Sc$_{3}$AsTe$_{3}$ (P2$_{1}$/m)
functional: r2SCAN
free path beyond which half of the heat is carried at 300 K by the Boltzmann equation in r2SCAN: 40.7 nm
share of the heat-carrying phonons' scattering that is by four-phonon collisions at 300 K by the Boltzmann equation in r2SCAN: 5.1 %

AlTm$_{2}$S (Cmcm)
functional: r2SCAN
free path beyond which half of the heat is carried at 300 K by the Boltzmann equation in r2SCAN: 62.4 nm
share of the heat-carrying phonons' scattering that is by four-phonon collisions at 300 K by the Boltzmann equation in r2SCAN: 14.2 %

tin sesquioxide (R$\bar{3}$)
functional: r²SCAN+rVV10
free path beyond which half of the heat is carried at 300 K by the Boltzmann equation in r2SCAN: 186.3 nm
mean lattice thermal conductivity with one isotope of each element at 300 K by the Boltzmann equation in r2SCAN: 19.97 W/(m K)
share of the heat-carrying phonons' scattering that is by four-phonon collisions at 300 K by the Boltzmann equation in r2SCAN: 4.1 %
rise in the lattice thermal conductivity in r2SCAN with dispersion forces at 300 K with one isotope of each element: 2.5 %

Ba3Cr2S6 (R-3c)
functional: r2SCAN
free path beyond which half of the heat is carried at 300 K by the Boltzmann equation in r2SCAN: 24.5 nm
share of the heat-carrying phonons' scattering that is by four-phonon collisions at 300 K by the Boltzmann equation in r2SCAN: 4.5 %